{"compound": "Cd6SnS3Se4", "space_group": "Cm", "method": "PET-OMAD-S (machine-learned potential)", "unit-cell volume (Z = 2) [Å³]": 607.9}
{"compound": "RuW2C2N", "space_group": "Amm2", "method": "SOGGA", "unit-cell volume [Å³]": 119.5, "number of atoms in the cell": 12}
{"compound": "V6FeAl", "space_group": "Pm-3", "method": "r²SCAN", "unit-cell volume (Z = 1) [Å³]": 104.5, "volume per atom [Å³]": 13.06}
{"compound": "Sn2GeSi", "space_group": "R3m", "method": "PET-OMAD-S (machine-learned potential)", "unit-cell volume (hexagonal axes) [Å³]": 331.8, "number of formula units Z": 3}
{"compound": "Ca4IrN3", "space_group": "Amm2", "method": "r²SCAN+rVV10", "unit-cell volume [Å³]": 312.8, "number of formula units Z": 2}
{"compound": "Ir6Te3S", "space_group": "R3", "method": "GGA-PBEsol", "unit-cell volume (hexagonal axes, 30 atoms) [Å³]": 560.9, "volume per atom [Å³]": 18.70}
{"compound": "IrAg", "space_group": "P4/nmm", "method": "r²SCAN", "unit-cell volume [Å³]": 1246, "number of formula units Z": 40, "volume per atom [Å³]": 15.57}
{"compound": "W3Se3S2Te", "space_group": "Cm", "method": "GFN1-xTB (tight binding)", "remark": "doubtful: it relaxed to a cell whose proportions differ from the given one's by over 8%", "unit-cell volume [Å³]": 324.3, "number of formula units Z": 2, "volume per atom [Å³]": 18.02}
{"compound": "SrGe4O9", "space_group": "P321", "method": "r²SCAN", "unit-cell volume (42 atoms) [Å³]": 536.3, "volume per atom [Å³]": 12.77}
{"compound": "B20 NiSi", "space_group": "P213", "method": "SevenNet-l3i5 (machine-learned potential)", "unit-cell volume [Å³]": 91.74, "number of atoms in the cell": 8}
{"compound": "Cd4ZnHgTe6", "space_group": "Pm", "method": "PET-OMAD-S (machine-learned potential)", "unit-cell volume (12 atoms) [Å³]": 398.4}
{"compound": "SrAg3F6", "space_group": "Cmmm", "method": "HSE", "unit-cell volume [Å³]": 351.2, "number of formula units Z": 2}
{"compound": "Cu2Ga2SSe3", "space_group": "P3m1", "method": "LDA", "unit-cell volume (8 atoms) [Å³]": 157.0}
{"compound": "KF", "space_group": "Fm-3m", "method": "HSE", "unit-cell volume [Å³]": 154.7, "number of formula units Z": 4}
{"compound": "Cr2Rh3", "space_group": "I4/mmm", "method": "GGA-PBEsol", "unit-cell volume [Å³]": 132.4, "number of atoms in the cell": 10}
{"compound": "BaCe4Y4", "space_group": "I4/mmm", "method": "SevenNet-0 (machine-learned potential)", "remark": "doubtful: it relaxed to a cell whose proportions differ from the given one's by over 8%", "unit-cell volume [Å³]": 602.5, "number of atoms in the cell": 18}
{"compound": "La4SnO8", "space_group": "C2/m", "method": "r²SCAN+U+rVV10", "unit-cell volume (26 atoms) [Å³]": 440.2}
{"compound": "ZrTaNi4Si4", "space_group": "Cmmm", "method": "SG4", "unit-cell volume [Å³]": 259.6, "number of atoms in the cell": 20, "volume per atom [Å³]": 12.98}
{"compound": "NbV3Mo2Si2", "space_group": "Pmm2", "method": "GGA-PBEsol", "unit-cell volume [Å³]": 110.4, "number of formula units Z": 1}
{"compound": "Rb2LiBi", "space_group": "Cmcm", "method": "r²SCAN", "unit-cell volume [Å³]": 664.9, "number of atoms in the cell": 16, "volume per atom [Å³]": 41.56}
{"compound": "KPbBi", "space_group": "Pnma", "method": "r²SCAN+rVV10", "unit-cell volume (Z = 4) [Å³]": 440.2}
{"compound": "Hf3GeC2", "space_group": "P63/mmc", "method": "GGA-PBEsol", "unit-cell volume (12 atoms) [Å³]": 173.3, "volume per atom [Å³]": 14.44}
{"compound": "CaTlSbBr2Cl4", "space_group": "C2", "method": "GGA-PBEsol", "unit-cell volume [Å³]": 594.1, "number of formula units Z": 2, "volume per atom [Å³]": 33.00}
{"compound": "Ga5As2Sb3", "space_group": "I-4m2", "method": "r²SCAN", "unit-cell volume [Å³]": 526.5, "number of atoms in the cell": 20}
{"compound": "PbSb2O6-type CaSb2O6", "method": "AM05", "unit-cell volume [Å³]": 121.8, "number of formula units Z": 1}
{"compound": "MoO2", "space_group": "Pa-3", "method": "GGA-PBEsol", "unit-cell volume (Z = 4) [Å³]": 122.7}
{"compound": "ZrMo", "space_group": "P4/nmm", "method": "SOGGA", "unit-cell volume (4 atoms) [Å³]": 72.88}
{"compound": "Zr3C2", "space_group": "P63/mmc", "method": "r²SCAN", "unit-cell volume (10 atoms) [Å³]": 158.7}
{"compound": "Ga3Al2P4As", "space_group": "Cm", "method": "GGA-PBEsol", "unit-cell volume (20 atoms) [Å³]": 414.7, "volume per atom [Å³]": 20.74}
{"compound": "MgPdC", "space_group": "P4/mmm", "method": "r²SCAN", "unit-cell volume (Z = 2) [Å³]": 85.32}
{"compound": "CsFeF3", "space_group": "C2/c", "method": "r²SCAN+U", "unit-cell volume [Å³]": 980.4, "number of atoms in the cell": 60}
{"compound": "SrNi2Si2", "space_group": "I4/mmm", "method": "r²SCAN", "unit-cell volume [Å³]": 167.4, "number of formula units Z": 2}